Simulation summary

Within r2SCAN + SOC, orthorhombic Cr2SiO4 (chromium(II) orthosilicate) (space group Fddd) is found to have an orbital moments (spins along b, Cr) of -0.032 μB. Fm-3m Al(100) on P63cm YInO3(10-10) was studied in r2SCAN+rVV10 with HSE06 band edges (remark: this method failed a lab check: a barrier's change between two metals on one substrate), where its electron barrier equals -0.00641 eV and its hole barrier equals 3.58 eV. trigonal TlPbCrCl6 (space group P312) was studied in r2SCAN+U+rVV10, where its distance to the next valence band of its spin equals 0.15 eV. Within r2SCAN, tetragonal Ru2Zn2Ge (space group P4/mbm) is found to have a formation energy of -0.1 eV/atom. The I vacancy (V_I) in SiS2-type beryllium iodide (Δμ from equilibrium with the host's decomposition products) was studied in r2SCAN+rVV10 with HSE06 band edges, where its formation energy with Fermi level at valence band top (charge +1) equals -0.39 eV, its formation energy with Fermi level at valence band top (charge 0) equals 2.02 eV and its formation energy with Fermi level at valence band top (charge -1) equals 5.39 eV. Within r2SCAN, hexagonal ZnO (zinc oxide) (space group P63mc) (remark: signs depend on the cell's orientation) is found to have a piezoelectric strain coefficient (d15) of -13.7 pC/N, a piezoelectric strain coefficient (d31) of -4.6 pC/N and a piezoelectric strain coefficient (d33) of 9.2 pC/N. orthorhombic W3S8O (space group Cmmm) was studied in HSE12s+SOC, where its theoretical band gap equals 0.0 eV. tetragonal LiCdInF6 (space group P42nm) was studied in r2SCAN, where its energy above hull equals 30 meV/atom, its cohesive energy equals 3.92 eV/atom and its density equals 4.85 g/cm³. Within r2SCAN, hexagonal Sc2Pd12Ge7 (space group P-6) is found to have an electrons per atom (filled shells, Sc 3d) of 1.8, a band centre from the Fermi level (filled shells, Sc 3d) of -2.11 eV, an electrons per atom (filled shells, Pd 4d) of 9.3, a band centre from the Fermi level (filled shells, Pd 4d) of -3.63 eV, an electrons per atom (filled shells, Ge 4s) of 1.4 and a band centre from the Fermi level (filled shells, Ge 4s) of -9.47 eV. rhombohedral BiInS2 (space group R3m) was studied in r2SCAN + SOC, where its r2SCAN gap with the coupling equals 0.20 eV. Within r2SCAN+rVV10, Ni (111) bonded to C (111) (diamond type) (remark: this method failed its lab check) is found to have a work of separation of 2.25 J/m², a work of adhesion (at most twice the metal's surface energy) of 2.25 J/m² and a contact angle of 95 degrees. Measurements on Ni on C (graphite) find a work of adhesion of 2.985 J/m² (1773 K, liquid metal, not carbon-saturated, wetting angle). Within r2SCAN, monoclinic CoNbS2 (space group P21/c) is found to have an electrons per atom (filled shells, Co 3d) of 7.8, a band centre from the Fermi level (filled shells, Co 3d) of -2.26 eV, an electrons per atom (filled shells, Nb 4d) of 4.2, a band centre from the Fermi level (filled shells, Nb 4d) of -3.41 eV, an electrons per atom (filled shells, S 3p) of 4.5 and a band centre from the Fermi level (filled shells, S 3p) of -4.99 eV. triclinic C5H9NO6S (space group P-1) (+3% [001] uniaxial strain, lateral dimensions fixed) was studied in LDA (remark: doubtful), where its electron effective mass equals 6.30 m_e. A (010) slab of orthorhombic URuB4 (space group Cmmm) (14.0 Å slab) was studied in r2SCAN, where its work function equals 3.1 eV. Within r2SCAN+rVV10, rhombohedral NaAl2TaN4 (space group R-3m) is found to have a magnetic moment of 0.0 μB/atom. 3R-Ta2CS2 (space group R-3m) was studied in r2SCAN+rVV10, where its states at Fermi level with spin-orbit coupling equals 0.28 per eV per atom and its cohesive energy with spin-orbit coupling equals 7.00 eV/atom. monoclinic MgZnSbN3 (space group Cm) (superlattice period 2 + 2) was studied in HSE06, where its mean distance from Zn to its 4 nearest neighbours equals 2.075 Å and its mean distance from Mg to its 4 nearest neighbours equals 2.083 Å. Within r2SCAN, Y2Cu3ZnGa4 (space group P-4m2) is found to have a reflectance (450 nm) of 47 %, a reflectance (550 nm) of 47 %, a reflectance (633 nm) of 54 % and a reflectance (650 nm) of 59 %. Within PBEsol, a (100) slab of tetragonal Ti2PdZn (space group I4/mmm) (3.8 Å slab) (remark: doubtful: the average over energy may be far from the value at the Fermi level itself, and can even change the other way) is found to have a density of states within about 0.2 eV of the Fermi level of 1.235 states/eV per atom. Within r2SCAN+rVV10, trigonal CaEu2Po3 (space group P-3m1) is found to have a magnetic moment of 2.3 μB/atom. MoPd6Au2 (space group C2/m) was studied in MACE-MPA-0 (machine-learned potential), where its lowest optical phonon at the zone centre (negative if imaginary) equals 69.36 cm⁻¹. Within r2SCAN, cubic Pt6GaSn (space group Fm-3m) is found to have a volume of 16 Å³/atom. Within r2SCAN+rVV10, BaGeSiS4 (space group P21/m) (at 300 K) is found to have a median speed (heat carriers along the worst direction) of 1.6 km/s and a median lifetime (heat carriers along the worst direction) of 19 ps. monoclinic C5H8AgBrN2 (space group C2/c) was studied in r2SCAN+rVV10, where its elastic constant (C46) equals 0.4 GPa. I replacing Se (I_Se) (site 6 of 8) in monoclinic HfZrTa2Se8 (space group Cm) (site fraction 1/16) was studied in r2SCAN+rVV10, where its density of states within about 0.4 eV of the Fermi level equals 0.358 states/eV per atom. monoclinic Mg2MnTe3 (space group Cc) was studied in r2SCAN+rVV10, where its volume equals 33 Å³/atom. orthorhombic La3Co2Zn3 (space group Cmcm) was studied in r2SCAN, where its volume equals 22 Å³/atom. orthorhombic HgCd2S3 (space group Cmc21) was studied in HSE06 + SOC, where its undoped conductivity over relaxation time (a, 900 K) equals 0.00029 ×10¹⁸ per Ω m s, its undoped conductivity over relaxation time (b, 900 K) equals 0.00029 ×10¹⁸ per Ω m s and its undoped conductivity over relaxation time (c, 900 K) equals 0.00031 ×10¹⁸ per Ω m s. tetragonal VFe2 (space group I4/mmm) was studied in r2SCAN, where its permittivity at 633 nm (ε1) equals 7.0 and its permittivity at 633 nm (ε2) equals 22. Within PBEsol, Mo5V (space group C2/m) is found to have a density of states within about 0.2 eV of the Fermi level of 0.542 states/eV per atom. CsAlP2Se2S5 (space group C2) was studied in HSE06, where its theoretical least direct gap equals 3.05 eV and its theoretical band gap with spin-orbit coupling equals 3.03 eV. Within r2SCAN, MgNbIrCu (space group F-43m) is found to have an electrons per atom (filled shells, Nb 4d) of 4.5, a band centre from the Fermi level (filled shells, Nb 4d) of -2.75 eV, an electrons per atom (filled shells, Ir 5d) of 8.1, a band centre from the Fermi level (filled shells, Ir 5d) of -3.25 eV, an electrons per atom (filled shells, Cu 3d) of 9.7 and a band centre from the Fermi level (filled shells, Cu 3d) of -3.23 eV.